Calculated properties

Pt<sub>4</sub>MgSr<sub>2</sub>Si<sub>3</sub> (No. 115)
functional: DFT-r2SCAN
bulk elastic modulus: 116 GPa

Ba2HFI2 (P21/m), superlattice, 2/2 stacking
functional: DFT-PBEsol
E<sub>f</sub>: -2.21 eV atom⁻¹

CdMgGeCl<sub>6</sub> (No. 102)
functional: r²SCAN+rVV10
principal EFG component V<sub>zz</sub> at the Mg site: -0.33 ×10²¹ V/m²
(V<sub>xx</sub> − V<sub>yy</sub>)/V<sub>zz</sub> at the Mg site: 0.62
Mg quadrupolar coupling constant C<sub>Q</sub> (absolute value): 1.60 MHz
highest pure quadrupole resonance frequency of magnesium: 0.451 MHz
principal EFG component V<sub>zz</sub> at the Cd site: -2.17 ×10²¹ V/m²
(V<sub>xx</sub> − V<sub>yy</sub>)/V<sub>zz</sub> at the Cd site: 0.74

CuS<sub>2</sub>O<sub>5</sub> (No. 15)
functional: r²SCAN+rVV10
E<sub>f</sub>: -1.05 eV atom⁻¹

CoTa2S6 (R-3m)
functional: r²SCAN+rVV10
D<sub>calc</sub>: 6.11 g/cm^3
energy relative to competing phases: 87 meV atom⁻¹
cohesive energy of the solid: 5.35 eV atom⁻¹
density of states at the Fermi level: 0.57 per eV per atom

AlAs (No. 55)
functional: r²SCAN+rVV10
D<sub>calc</sub>: 3.65 g/cm^3
energy relative to competing phases: 45 meV atom⁻¹
cohesive energy of the solid: 3.97 eV atom⁻¹
measured: AlAs (zincblende, F-43m): density = 3.76 g/cm³ (calculated from lattice parameter), cohesive energy = 4 eV per atom

HfMg (No. 166)
functional: DFT-r2SCAN
wavelength of the dip in R(λ): 650 nm
reflectivity at the dip: 57 %

Sn<sub>2</sub>Cu<sub>5</sub>Sc (No. 123)
functional: DFT-r2SCAN
E<sub>f</sub>: -0.10 eV atom⁻¹

SnBaSi3O9 (P-6c2), nitrogen atom occupying an oxygen lattice site, on the crystallographic 6k site with (x, y, z) = (0.42, 0.28, 0.25)
functional: DD-RSH-CAM
transition level ε(0/-) measured from the VBM: 4.58 eV
transition level ε(0/-) measured down from the CBM: 3.74 eV

Ir3Pb on amorphous HfO2
functional: r²SCAN with HSE06 band edges
remark: a learned potential made the glass; doubtful
Φ<sub>Bp</sub>: 3.495 eV

ThCr2Si2-type Co<sub>2</sub>SrSi<sub>2</sub>, Mn in dilute solid solution
functional: DFT-r2SCAN
remark: it replaces Co
solution energy E<sub>sol</sub> at solute saturation: 1.09 eV
ΔV: 4.4 Å³ per solute atom
μ<sub>solute</sub>: 2.9 μB

inverse Heusler CoFe<sub>2</sub>Si
functional: DFT-PBE
E<sub>f</sub>: -0.36 eV atom⁻¹